Simulation summary

PET-MAD-S 1.6 (machine-learned potential) predicts that rock salt GaP has a cell volume V of 133.5 Å³ and a number of atoms in the cell of 8.
DFT (LDA) predicts that tetragonal BaMg2AgSi (space group #107) has a cell volume V of 235.8 Å³, a number of atoms in the cell of 10 and a volume per atom of 23.58 Å³.
DFT (r2SCAN) predicts that orthorhombic Ca3GaAs3 (space group #62) has a unit cell volume (28 atoms) of 685.7 Å³.
MEAM (force field) predicts that monoclinic CoCu (space group #12) has a cell volume V of 139.7 Å³ and a number of formula units Z of 6.
PBE+U gives trigonal Gd2Rh12As7 (space group #147) a cell volume of 339.1 Å³ and a number of atoms in the cell of 21.
PET-MAD-S 1.6 (machine-learned potential) predicts that cubic LuReNiAl (space group #216) has a unit cell volume (Z = 4) of 250.4 Å³ and a volume per atom of 15.65 Å³.
GFN1-xTB (tight binding) gives rhombohedral MgGa2O4 (space group #160) a unit cell volume (hexagonal axes, 42 atoms) of 454.4 Å³ and a volume per atom of 10.82 Å³.
rVV10 predicts that trigonal VTe2 (space group #164) has a cell volume of 79.75 Å³ and a number of atoms in the cell of 3.